Calculated properties

r2SCAN+rVV10 gives Br6 Cs1 Pu2 [C2/m, no. 12] an energy above hull (E$_{hull}$) of 30 meV/atom, a cohesive energy of 3.84 eV per atom, a theoretical density of 4.90 g/cc and a formation energy with SOC of -1.885 eV per atom.
r2SCAN+U predicts that Ca1 Ni2 O4 [P2/c, no. 13] (at 300 K) has a phonon thermal conductivity in the a direction inside one 100 nm grain of 4.9 W/(m K), a lattice thermal conductivity along the b axis within a single 100 nm grain of 7.1 W/(m K) and a grain-interior phonon thermal conductivity parallel to c at 100 nm grain size of 4.1 W/(m K).
GGA-PBEsol gives a (101) thin film of Ru1 Ti3 Zn2 (about 9 Å thick ({310} on the underlying cubic axes), with Nb for the outermost Ti) a N(E) within ~0.2 eV of E$_F$ of 0.810 states/eV per atom, a spin polarization near the Fermi level of -4.28 % and a maximum atom-resolved spin moment of 0.503 μB.
r2SCAN meta-GGA predicts that ThVN3 [C2/c] has a computed energy band gap of 2.09 eV.
r2SCAN+U predicts that Fe1 O12 P4 [Pnma, no. 62] has an electron density-of-states effective mass of 19 m₀, a N$_C$ (300 K) of 2e+21 cm⁻³, an energy difference from the first conduction band to the next with the same spin of 0.00 eV, a hole effective mass of 12 m₀, a density-of-states mass m$_d$* for holes of 7.9 m₀ and a valence-band effective DOS at 300 K of 5.6e+20 cm⁻³.
r2SCAN+rVV10 predicts that Ca1 Ce2 Cs2 Se6 [C2/m, no. 12] has a selenium 4p band centre (filled states only, valence band top at zero) of -1.01 eV.
HSE06 hybrid DFT gives a neutral C interstitial in Ir7Ga [Fm-3m] (32-atom cell) a N(E) within ~0.4 eV of E$_F$ of 0.549 states/eV per atom.
r2SCAN+rVV10 with HSE06 band edges predicts that Na$_2$Se(111) with an AlInP$_2$(100) [zincblende (110)] overlayer, lattice match 2 has a valence-band offset (AlInP$_2$ minus Na$_2$Se) of 0.808 eV and a conduction-band offset (AlInP$_2$ minus Na$_2$Se) of 0.0472 eV.
r2SCAN+rVV10 predicts that YAlSe3 [P21/c] has a volume per atom of 25.9 Å³ per atom.
r2SCAN+rVV10 gives non-crystalline HfYNbZrO$_x$ (Hf:Y:Nb:Zr = 58:20:16:6) (remark: a learned potential made the glass) an ion-clamped dielectric constant of 4.45 and a static dielectric constant of 22.2.
LAK gives Co2O3 [Ia-3] (remark: doubtful: it includes the strain energy of another functional's geometry) a heat of formation of -1.35 eV per atom.
HSE06+D3(BJ) predicts that C18H16S2 [P21/c] has a computed minimum vertical band gap of 3.551 eV.
r2SCAN meta-GGA predicts that Ga2 Mg1 O6 Te1 [C2/c, no. 15] (at 600 K) has an upper cut-off frequency enclosing 50% of the integrated spectral thermal conductivity κ(ω) for 100 nm grains of 71 cm^-1 and an upper cut-off frequency enclosing 90% of the integrated spectral thermal conductivity κ(ω) for 100 nm grains of 218 cm^-1.
RPBE gives Bi1 Ga2 Te3 (105) [Immm, no. 71] (remark: perhaps lowered by a distortion) a specific surface energy of 0.06 J/m².
r2SCAN+rVV10 gives Ca1 Se6 Sr5 [C2/m, no. 12] a Se 4p orbital occupancy per atom of 5.5 and a selenium 4p band centre (filled states only, valence band top at zero) of -1.24 eV.
r2SCAN meta-GGA gives HfPd5Sn [P4/mmm] (remark: metallic, and in good metals electrons carry most of the heat) a bulk-to-shear modulus ratio of 2.71, a longitudinal speed of sound of 4.54 km/s, a shear-wave speed c$_s$ of 2.26 km/s, a Debye sound velocity v$_D$ of 2.53 km/s, a Debye temperature T$_D$ of 292 K and a κ$_{min}$ of 0.76 W/(m K).
r2SCAN meta-GGA gives BaCuO2 [P3121] a magnetisation μ$_{0M}$ of 0.18 T and a spin polarization at the Fermi level of -99 %.
r2SCAN+rVV10 gives Al2 Mg1 Se2 Te2 [C2, no. 5] a minimum Al–Se interatomic distance of 2.41 Å, a minimum Mg–Se interatomic distance of 2.60 Å and a minimum Al–Te interatomic distance of 2.61 Å.
r2SCAN meta-GGA gives Au1 I4 O12 Rb1 [C2, no. 5] a mean on-site interatomic force constant (IFC) for Rb of 36 N/m, a mean on-site interatomic force constant (IFC) for Au of 484 N/m, a mean on-site interatomic force constant (IFC) for I of 575 N/m and a mean on-site interatomic force constant (IFC) for O of 219 N/m.
r2SCAN+D3(BJ) gives C12H10Cl2ZnN2O4 [P-1] (on the lattice of C12H10Cl2HgN2O4) (remark: doubtful) a m$_e$* of 5.44 m₀.
SevenNet-0 (machine-learned potential) gives BaAg2SiTeS2Se [Cm] a highest Γ-point phonon frequency of the simulation cell of 495.2 cm^-1.
r2SCAN+U+rVV10 shifted to the HSE06 gap predicts that Ce1 Cl8 Mn1 Na2 [P2/m, no. 10] has a refractive index in the long-wavelength limit of 1.88, an electronic contribution to the dielectric constant of 3.52, a refractive index at a wavelength of 589 nm of 1.80, a zero-frequency electronic birefringence Δn(0) of 0.201, a birefringence at a wavelength of 589 nm of 0.335 and an energy at which direct absorption first reaches 1 per micrometre of 1.66 eV.
HSE06 hybrid DFT predicts that the NiGe(010)/Ge(001) contact (remark: an idealized interface; the same calculation in r2SCAN failed its lab check) has a barrier height for electrons (Φ$_B$,n) of 0.64 eV and a p-type Schottky barrier height of 0.11 eV.
r2SCAN+rVV10 predicts that Fe1 In2 Te4 [I$\bar{4}$, no. 82] has an in-plane (ab) hole effective mass of 2.5 m₀ and an effective hole mass along the crystallographic c axis of 21 m₀.